Computed values

formula  symmetry  system  theory  remark  result
BaAgSO  Pmmm, no. 47  -  HSEsol  doubtful: the cell and its end members may not have kept one structure  ΔE_mix vs. P4/mmm BaAgO2 and P4/mmm BaAgS2 207.3 meV/atom
MnIrPdAl  I-4m2, no. 119  -  r²SCAN  -  incompressibility 196 GPa
Fe8Sn  I4/mmm, no. 139  -  r²SCAN  -  Fermi-level DOS projected onto Fe 3d orbitals (per eV per Fe atom) 0.63; Fermi-level DOS projected onto Sn 5s orbitals (per eV per Sn atom) 0.060; Fermi-level DOS projected onto Sn 5p orbitals (per eV per Sn atom) 0.28
PaCuPO  P4/nmm, no. 129  -  r²SCAN  -  calculated energy band gap 0.00 eV
CsNiScS3  P21/m  -  r²SCAN+rVV10  -  magnitude of the Ni quadrupole coupling constant 9.21 MHz; highest nuclear quadrupole resonance frequency of nickel 4.98 MHz; EFG Vzz (Sc) 1.17 ×10²¹ V/m²; η of the EFG at Sc 0.31; magnitude of the Sc quadrupole coupling constant 6.23 MHz; highest nuclear quadrupole resonance frequency of scandium 1.32 MHz
Hf3N4 (trihafnium tetranitride)  C2/m, no. 12  N-site vacancy (V_{N}), site 4i at 0.15 0 0.34, in the growth that favours it most  r²SCAN with HSE06 band edges  further charges may be stable  midgap formation energy -0.08 eV
TiMoGaC  P-6m2, no. 187  -  r²SCAN  -  atomic volume 13.3 A^3/atom
InAl2NAs2  Cm, no. 8  -  PBEsol  -  DOS near EF (about ±0.2 eV) 0.092 states/eV per atom; Hill shear modulus 40.40 GPa; VRH Young's modulus 104.9 GPa; Voigt-Reuss-Hill Poisson ratio ν_VRH 0.298; Vickers hardness HV from an empirical formula 6.101 GPa; speed of sound (longitudinal, polycrystalline) 5.410 km s⁻¹
Sm2V2O7  Fd-3m  -  r²SCAN+U  -  modulus of rigidity (G) 88 GPa; E-modulus 230 GPa
NiFe2O4 (diiron nickel tetraoxide)  C2/m, no. 12  -  r²SCAN+U  -  atomic volume 10.2 A^3/atom
La2Ru2Ga  C2/c, no. 15  -  r²SCAN  -  worst-axis ρ0λ 55.7 ×10⁻¹⁶ Ω m²
Ni2MoO6  C222, no. 21  -  r²SCAN+U  -  calculated density 4.06 g/cm3; decomposition energy (negative if stable) 82 meV/atom